{"formula": "Sc2CoAl3", "sg": "P63/mmc", "xc": "r²SCAN", "real part of the dielectric function at 633 nm": -0.57, "imaginary part of the dielectric constant at a wavelength of 633 nm": 26}
{"formula": "intermetallic Cu10GaAl6", "sg": "P-31m, #162", "xc": "r²SCAN", "real part of the dielectric function at 633 nm": -4.8, "imaginary part of the dielectric constant at a wavelength of 633 nm": 23}
{"formula": "intermetallic IrCuZn2", "sg": "I4/mmm, #139", "xc": "r²SCAN", "real part of the dielectric function at 633 nm": -10, "imaginary part of the dielectric constant at a wavelength of 633 nm": 20}
{"formula": "lanthanum copper nitride La2CuN2", "sg": "I4/mmm, #139", "xc": "r²SCAN", "real part of the dielectric function at 633 nm": 5.0, "imaginary part of the dielectric constant at a wavelength of 633 nm": 5.1}
{"formula": "intermetallic MgZrCoPt", "sg": "F-43m, #216", "xc": "r²SCAN", "real part of the dielectric function at 633 nm": 8.6, "imaginary part of the dielectric constant at a wavelength of 633 nm": 20}
{"formula": "intermetallic TiRhPd", "sg": "P6_3/mmc, #194", "xc": "r²SCAN", "real part of the dielectric function at 633 nm": 18, "imaginary part of the dielectric constant at a wavelength of 633 nm": 40}
{"formula": "intermetallic CaYAu6", "sg": "C2/m, #12", "xc": "r²SCAN", "real part of the dielectric function at 633 nm": -12, "imaginary part of the dielectric constant at a wavelength of 633 nm": 7.3}
{"formula": "cobalt manganese sulfide CoMn2S4", "sg": "Fd-3m, #227", "xc": "r²SCAN", "real part of the dielectric function at 633 nm": 5.4, "imaginary part of the dielectric constant at a wavelength of 633 nm": 5.8}
{"formula": "tantalum gallium nitride Ta3GaN", "sg": "Cmcm, #63", "xc": "r²SCAN", "real part of the dielectric function at 633 nm": 2.8, "imaginary part of the dielectric constant at a wavelength of 633 nm": 26}
{"formula": "intermetallic Sr2FeGa3", "sg": "P6_3/mmc, #194", "xc": "r²SCAN", "real part of the dielectric function at 633 nm": -7.0, "imaginary part of the dielectric constant at a wavelength of 633 nm": 15}
{"formula": "scandium beryllium boride ScBeB4", "sg": "Pbam, #55", "xc": "r²SCAN", "real part of the dielectric function at 633 nm": 0.94, "imaginary part of the dielectric constant at a wavelength of 633 nm": 9.5}
{"formula": "WMoTeSeS2", "sg": "P3m1, #156", "xc": "r2SCAN+rVV10", "real part of the dielectric function at 633 nm": 18, "imaginary part of the dielectric constant at a wavelength of 633 nm": 8.1}
{"formula": "intermetallic PdAuZn", "sg": "I4mm, #107", "xc": "r²SCAN", "real part of the dielectric function at 633 nm": -12, "imaginary part of the dielectric constant at a wavelength of 633 nm": 8.8}
{"formula": "TaRh2Pt3", "sg": "Fddd", "xc": "r²SCAN", "real part of the dielectric function at 633 nm": -8.7, "imaginary part of the dielectric constant at a wavelength of 633 nm": 25}
{"formula": "intermetallic LaNi2Bi2", "sg": "P4/nmm, #129", "xc": "r²SCAN", "real part of the dielectric function at 633 nm": 1.1, "imaginary part of the dielectric constant at a wavelength of 633 nm": 17}
{"formula": "ZrTiIr", "sg": "Pnma", "xc": "r²SCAN", "real part of the dielectric function at 633 nm": 4.7, "imaginary part of the dielectric constant at a wavelength of 633 nm": 23}
{"formula": "Ca19Ag8N7", "sg": "Fm-3m", "xc": "r²SCAN", "real part of the dielectric function at 633 nm": -3.0, "imaginary part of the dielectric constant at a wavelength of 633 nm": 16}
{"formula": "intermetallic LaNiRhZn", "sg": "R3m, #160", "xc": "r²SCAN", "real part of the dielectric function at 633 nm": -1.5, "imaginary part of the dielectric constant at a wavelength of 633 nm": 20}
{"formula": "Ti6C3O2", "sg": "C2/m, #12", "xc": "r²SCAN", "real part of the dielectric function at 633 nm": -3.4, "imaginary part of the dielectric constant at a wavelength of 633 nm": 15}
{"formula": "intermetallic Ta3NbAu", "sg": "P-1, #2", "xc": "r²SCAN", "real part of the dielectric function at 633 nm": -8.1, "imaginary part of the dielectric constant at a wavelength of 633 nm": 24}
{"formula": "intermetallic CaNiAg", "sg": "Imma, #74", "xc": "r²SCAN", "real part of the dielectric function at 633 nm": -3.7, "imaginary part of the dielectric constant at a wavelength of 633 nm": 17}
{"formula": "intermetallic Y3AuGa12", "sg": "P4/mmm, #123", "xc": "r²SCAN", "real part of the dielectric function at 633 nm": -14, "imaginary part of the dielectric constant at a wavelength of 633 nm": 35}
{"formula": "intermetallic Y2Pt4In3Sn", "sg": "P-4m2, #115", "xc": "r²SCAN", "real part of the dielectric function at 633 nm": -3.8, "imaginary part of the dielectric constant at a wavelength of 633 nm": 14}
{"formula": "intermetallic Zr4CuZn", "sg": "P4/mcc, #124", "xc": "r²SCAN", "real part of the dielectric function at 633 nm": -7.3, "imaginary part of the dielectric constant at a wavelength of 633 nm": 19}
{"formula": "intermetallic Hf4Ni3Ir", "sg": "Pm, #6", "xc": "r²SCAN", "real part of the dielectric function at 633 nm": 2.1, "imaginary part of the dielectric constant at a wavelength of 633 nm": 22}
{"formula": "intermetallic Rh2Ir2Cu", "sg": "P-3m1, #164", "xc": "r²SCAN", "real part of the dielectric function at 633 nm": -22, "imaginary part of the dielectric constant at a wavelength of 633 nm": 30}
{"formula": "intermetallic AgZnGa2", "sg": "Pmna, #53", "xc": "r²SCAN", "real part of the dielectric function at 633 nm": -33, "imaginary part of the dielectric constant at a wavelength of 633 nm": 30}
{"formula": "yttrium magnesium rhodium antimonide YMgRh4Sb2", "sg": "R-3m, #166", "xc": "r²SCAN", "real part of the dielectric function at 633 nm": -0.06, "imaginary part of the dielectric constant at a wavelength of 633 nm": 17}
{"formula": "intermetallic CaRhGa2", "sg": "Pnma, #62", "xc": "r²SCAN", "real part of the dielectric function at 633 nm": -0.59, "imaginary part of the dielectric constant at a wavelength of 633 nm": 21}
{"formula": "SrCu2BS4", "sg": "I-42m", "xc": "r²SCAN", "real part of the dielectric function at 633 nm": 3.6, "imaginary part of the dielectric constant at a wavelength of 633 nm": 1.7}
{"formula": "intermetallic Pd15Zn4Bi", "sg": "P4/mmm, #123", "xc": "r²SCAN", "real part of the dielectric function at 633 nm": -7.1, "imaginary part of the dielectric constant at a wavelength of 633 nm": 23}
{"formula": "lanthanum yttrium boride LaY3B24", "sg": "Cmmm, #65", "xc": "r²SCAN", "real part of the dielectric function at 633 nm": 0.96, "imaginary part of the dielectric constant at a wavelength of 633 nm": 1.3}